First-principles data

r²SCAN+U run on CsSnVF6 [Imma] finished: maximum atomic magnetic moment μ_max = 1.52 μB, magnetization = 0.00 T, FM stabilisation energy against the most favourable competing order = -6 meV per magnetic atom
r²SCAN+U run on NaLaVO4 [P21/c] (remark: the magnetic order is undecided) finished: maximum atomic magnetic moment μ_max = 0.70 μB, magnetization = 0.12 T, FM stabilisation energy against the most favourable competing order = 1 meV per magnetic atom
DFT-r2SCAN run on Ti6ZnGe [P-6m2] (remark: the magnetic order is undecided) finished: maximum atomic magnetic moment μ_max = 0.14 μB, magnetization = 0.01 T, abs((N_↑ − N_↓)/(N_↑ + N_↓)) at EF = 7 %, FM stabilisation energy against the most favourable competing order = 0.0 meV per magnetic atom
DFT-r2SCAN run on Mn2CrO4 [Fd-3m] (remark: the magnetic order is undecided) finished: maximum atomic magnetic moment μ_max = 4.06 μB, magnetization = 0.30 T, abs((N_↑ − N_↓)/(N_↑ + N_↓)) at EF = 100 %; vs lab value: Mn2CrO4 (spinel): saturation moment per atom 0.154 μB
DFT-PBE run on Fe2Co4AlSi [P4/mmm] finished: maximum atomic magnetic moment μ_max = 2.82 μB, magnetization = 1.37 T, abs((N_↑ − N_↓)/(N_↑ + N_↓)) at EF = 23 %, FM stabilisation energy against the most favourable competing order = 91 meV per magnetic atom; vs lab value: Co2FeAl0.5Si0.5 (alloy, Heusler, Fm-3m): saturation moment per atom 1.38 μB (epitaxial film, low temperature, SQUID magnetometry)
DFT-r2SCAN run on CsZr2Te3 [P-6m2] (remark: the magnetic order is undecided) finished: maximum atomic magnetic moment μ_max = 0.35 μB, magnetization = 0.07 T, abs((N_↑ − N_↓)/(N_↑ + N_↓)) at EF = 12 %, FM stabilisation energy against the most favourable competing order = 0.0 meV per magnetic atom
r²SCAN+U run on KTiO2 [I-42d] finished: maximum atomic magnetic moment μ_max = 0.59 μB, magnetization = 0.00 T, FM stabilisation energy against the most favourable competing order = -22 meV per magnetic atom
DFT-PBE run on CrRh2Zn [Fm-3m] finished: maximum atomic magnetic moment μ_max = 2.32 μB, magnetization = 0.00 T, abs((N_↑ − N_↓)/(N_↑ + N_↓)) at EF = 0.0 %, FM stabilisation energy against the most favourable competing order = -60 meV per magnetic atom
DFT-r2SCAN run on GdSc2Ge2 [I4/mmm] finished: maximum atomic magnetic moment μ_max = 7.17 μB, magnetization = 0.82 T, abs((N_↑ − N_↓)/(N_↑ + N_↓)) at EF = 38 %, FM stabilisation energy against the most favourable competing order = 1 meV per magnetic atom
DFT-PBE run on Sr3Cr2H2O5 [I4/mmm] finished: maximum atomic magnetic moment μ_max = 2.11 μB, magnetization = 0.00 T, FM stabilisation energy against the most favourable competing order = -158 meV per magnetic atom
r²SCAN+rVV10 run on Tl2MgNiCl6 [P-3m1] finished: maximum atomic magnetic moment μ_max = 1.55 μB, magnetization = 0.00 T, FM stabilisation energy against the most favourable competing order = -108 meV per magnetic atom
r²SCAN+U run on BaCoGe2O6 [Pmmm] finished: maximum atomic magnetic moment μ_max = 2.48 μB, magnetization = 0.00 T, abs((N_↑ − N_↓)/(N_↑ + N_↓)) at EF = 0.0 %, FM stabilisation energy against the most favourable competing order = -39 meV per magnetic atom